First-principles data

Q: What does DFT (PBEsol) give for LaAuInGa2 [Imm2]?
A: The unit cell volume (Z = 2) is 216.6 Å³.

Task: estimate the r²SCAN+rVV10 result for Ru2Sb [Fm-3m].
Answer: unit cell volume 217.6 Å³ and number of formula units Z 4

Q: What does LAK give for B2 CoAl [Pm-3m]?
A: The volume of the conventional unit cell (2 atoms) is 23.09 Å³.

Task: estimate the r2SCAN meta-GGA result for Mg2HfS3O [Cm].
Answer: volume of the unit cell (14 atoms) 294.9 Å³ and volume per atom 21.07 Å³

Task: estimate the DFT (PBE) result for Ti6AlSn [P-6m2].
Answer: conventional cell volume 139.3 Å³ and number of atoms in the cell 8

Task: estimate the PET-OMat-S (machine-learned potential) result for Ti5NbC2As2 [Amm2].
Answer: unit cell volume 280.3 Å³, number of atoms in the cell 20 and volume per atom 14.01 Å³

Task: estimate the r2SCAN meta-GGA result for Pb4Cu3TcO12 [R3].
Answer: unit-cell volume (hexagonal axes) 738.6 Å³ and number of atoms in the cell 60

Task: estimate the r2SCAN meta-GGA result for CdO [P6_3/mmc].
Answer: unit cell volume (Z = 2) 61.28 Å³

Task: estimate the r2SCAN meta-GGA result for Cd2SiTe4 [I-42m].
Answer: conventional cell volume (14 atoms) 488.9 Å³

Task: estimate the MACE-MPA-0 (machine-learned potential) result for RuRhAl2 [P4/mmm].
Answer: unit-cell volume (4 atoms) 54.20 Å³ and volume per atom 13.55 Å³

Q: What does rev-vdW-DF2 give for MgCuO2 [Cm]?
A: The conventional cell volume (Z = 2) is 88.57 Å³.

Task: estimate the SG4 result for ZrTi3Ag4In4 [P-43m].
Answer: conventional cell volume 249.8 Å³ and number of formula units Z 1

Task: estimate the DFT-LDA result for ZrSiO4 [Cmmm].
Answer: volume of the unit cell (12 atoms) 120.7 Å³ and volume per atom 10.06 Å³

Q: What does r²SCAN+rVV10 give for RbLi3TiSe4 [P-43m]?
A: The unit cell volume (Z = 1) is 266.7 Å³.

Task: estimate the r2SCAN meta-GGA result for Sn3Ge3N8 [R-3m].
Answer: cell volume (hexagonal axes) 485.2 Å³ and number of formula units Z 3

Task: estimate the r2SCAN meta-GGA result for LuZnAsO [R-3m].
Answer: unit cell volume (hexagonal axes) 400.6 Å³ and number of atoms in the cell 24

Task: estimate the DFT (PBE) result for Cd3N [P6322].
Answer: unit-cell volume (8 atoms) 152.1 Å³

Task: estimate the DFT-LDA result for Co2NiSn [P4/mmm].
Answer: cell volume V (4 atoms) 48.02 Å³

Task: estimate the B3LYP result for galaxite (MnAl2O4).
Answer: unit-cell volume (56 atoms) 560.0 Å³

Task: estimate the DFT (PBEsol) result for YCoOsGe2 [I-4m2].
Answer: volume of the conventional unit cell (10 atoms) 165.1 Å³

Q: What does DFT (PBEsol) give for ZrMoGa3 [Pc]?
A: The unit-cell volume (20 atoms) is 320.4 Å³.

Q: What does Stillinger-Weber (force field) give for CdHgZnTe3 [Imm2]?
A: The unit cell volume is 382.8 Å³, the number of formula units Z is 2 and the volume per atom is 31.90 Å³.

Task: estimate the r2SCAN meta-GGA result for rock-salt ZrN.
Answer: volume of the conventional unit cell (8 atoms) 96.58 Å³ and volume per atom 12.07 Å³

Q: What does r²SCAN+rVV10 give for PbSe [Cmcm]?
A: The unit cell volume is 228.4 Å³, the number of formula units Z is 4 and the volume per atom is 28.55 Å³.

Task: estimate the r2SCAN meta-GGA result for Na6SbF12 [R-3].
Answer: volume of the unit cell (hexagonal axes) 817.9 Å³ and number of formula units Z 3

Q: What does DFT (PBEsol) give for ZnFeO2 [P4/mmm]?
A: The unit-cell volume is 38.99 Å³ and the number of formula units Z is 1.

Q: What does r2SCAN meta-GGA give for Li6BiSb [P4/mmm]?
A: The conventional cell volume is 144.1 Å³ and the number of formula units Z is 1.

Task: estimate the r2SCAN meta-GGA result for KAuSe2O8 [P-1] (remark: doubtful: the cell's symmetry or starting geometry may have kept it from a lower structure).
Answer: volume of the unit cell 211.2 Å³ and number of formula units Z 1

Task: estimate the r2SCAN meta-GGA result for Bi2Si2O7 [P2_1/m].
Answer: volume of the conventional unit cell 306.9 Å³ and number of formula units Z 2

Q: What does r²SCAN+rVV10 give for Pd2TlPb4Bi [Cc]?
A: The unit cell volume is 822.4 Å³ and the number of atoms in the cell is 32.

Task: estimate the DFT (PBE) result for NiCu8Al3 [I-4m2].
Answer: volume of the conventional unit cell (24 atoms) 300.4 Å³ and volume per atom 12.52 Å³

Task: estimate the r²SCAN+D3(BJ) result for C4Cl4S3 [P-1].
Answer: volume of the conventional unit cell 456.0 Å³ and number of formula units Z 2